BaNi in R-3m
functional: r2SCAN+rVV10
DOS at EF: 0.67 per eV per atom

CuAsTeO6 in P-31c
functional: r2SCAN+U
DOS at EF: 0.029 per eV per atom

VNi12Si3 in P4/mmm
functional: r2SCAN
DOS at EF: 0.30 per eV per atom

LaRu2Al10 in Cmcm
functional: r2SCAN
DOS at EF: 0.23 per eV per atom

Au14SnAs in Amm2
functional: r2SCAN
DOS at EF: 0.27 per eV per atom

ZrNiSn in P6_3mc
functional: r2SCAN
DOS at EF: 0.17 per eV per atom

Ni5CuZn6 in Cmmm
functional: r2SCAN
DOS at EF: 0.47 per eV per atom

La2Tc2Br in P63/mmc
functional: r2SCAN+rVV10
DOS at EF: 0.45 per eV per atom

Ru2ZrIn in P4/mmm
functional: r2SCAN
DOS at EF: 0.55 per eV per atom

Pd4AuSb in C2/m
functional: r2SCAN
DOS at EF: 0.45 per eV per atom

Cr3AsN in I4/mcm
functional: r2SCAN
DOS at EF: 0.53 per eV per atom

MgIrIn in P4_2/mmc
functional: r2SCAN
DOS at EF: 0.30 per eV per atom